Calculated properties

Q: What does DFT-PBE give for beta-Si3N4 (space group P63/m)?
A: The conventional cell volume (Z = 2) is 148.8 Å³.

Q: What does DFT-HSE06 give for AlRu₃Ti₂ (space group #123)?
A: The conventional cell volume (6 atoms) is 83.18 Å³.

Task: estimate the DFT-r2SCAN result for Au₆HfMg₅ (space group #12).
Answer: conventional cell volume 431.7 Å³ and number of atoms in the cell 24

Q: What does PBE+U give for Ag₂F₅OV (space group #144)?
A: The conventional cell volume is 397.4 Å³ and the number of atoms in the cell is 27.

Task: estimate the DFT-r2SCAN result for AsBa₄Cd₂P₃ (space group #8).
Answer: conventional cell volume 627.1 Å³ and number of atoms in the cell 20

Task: estimate the r²SCAN0 result for cubic calcium hexafluorozirconate.
Answer: conventional cell volume (32 atoms) 614.7 Å³ and volume per atom 19.21 Å³

Task: estimate the MACE-MPA-0 (machine-learned potential) result for In3GaP4 (space group R3m).
Answer: conventional cell volume (hexagonal axes, 24 atoms) 607.7 Å³

Task: estimate the DFT-PBEsol result for Sn3Sb2 (space group Pn-3m).
Answer: conventional cell volume 351.3 Å³ and number of atoms in the cell 10

Task: estimate the DFT-r2SCAN result for BMoNb (space group #63).
Answer: conventional cell volume 154.3 Å³ and number of atoms in the cell 12

Q: What does DFT-HSE06 give for Cs2AgScBr6 (space group Fm-3m)?
A: The conventional cell volume is 1364 Å³ and the number of formula units Z is 4.

Task: estimate the DFT-PBE result for zinc sulfate (ZnSO₄) (space group #216).
Answer: conventional cell volume (Z = 4) 485.5 Å³

Q: What does DFT-r2SCAN give for AgNdO₂ (space group #166)?
A: The conventional cell volume (hexagonal axes) is 222.4 Å³ and the number of formula units Z is 3.

Task: estimate the DFT-r2SCAN result for Ni3SnP6 (space group C2/c).
Answer: conventional cell volume (Z = 4) 660.4 Å³ and volume per atom 16.51 Å³

Task: estimate the DFT-r2SCAN result for W3Mo2Ni (space group Amm2).
Answer: conventional cell volume 180.2 Å³ and number of formula units Z 2

Task: estimate the DFT-PBE result for Cs2Pt (space group P63/mmc).
Answer: conventional cell volume 241.6 Å³ and number of formula units Z 2

Task: estimate the DFT-r2SCAN result for AsC₂Ti₃ (space group #194).
Answer: conventional cell volume 146.2 Å³ and number of formula units Z 2

Q: What does DFT-PBEsol give for Fe₂InZr₂ (space group #127)?
A: The conventional cell volume (10 atoms) is 169.8 Å³.

Q: What does DFT-PBE give for F₆LiV (space group #225)?
A: The conventional cell volume is 459.5 Å³ and the number of formula units Z is 4.

Q: What does DFT-PBEsol give for Ga4AlP4Sb (space group Cm)?
A: The conventional cell volume is 433.0 Å³ and the number of formula units Z is 2.

Task: estimate the vdW-DF2 result for AlCoPtZr (space group #216) (remark: not the ground state).
Answer: conventional cell volume (16 atoms) 268.9 Å³

Task: estimate the DFT-r2SCAN result for triiron silicide (Fe₃Si) (space group #221).
Answer: conventional cell volume 46.52 Å³ and number of formula units Z 1

Task: estimate the DFT-HSE06 result for gallium(III) sulfide (Ga₂S₃) (space group #60).
Answer: conventional cell volume 352.2 Å³, number of atoms in the cell 20 and volume per atom 17.61 Å³

Task: estimate the DFT-PBEsol result for CaMg6Sc (space group P-6m2).
Answer: conventional cell volume 193.1 Å³ and number of atoms in the cell 8

Task: estimate the r²SCAN+rVV10 result for Rb₄Se₄Zr (space group #137).
Answer: conventional cell volume (Z = 2) 682.2 Å³ and volume per atom 37.90 Å³